DFT results

rhombohedral ZrTi$_{7}$V$_{16}$O$_{56}$ [R$\bar{3}$, #148] was studied in HSE06 hybrid DFT, where its calculated smallest valence-to-conduction band separation at the same k-point equals 3.55 eV and its calculated E$_{gap}$ with SO coupling equals 3.55 eV.
tetragonal Ag$_{2}$ZnP$_{2}$O$_{7}$ [P4$_{2}$/mnm, #136] was studied in r2SCAN meta-GGA, where its calculated smallest valence-to-conduction band separation at the same k-point equals 2.62 eV.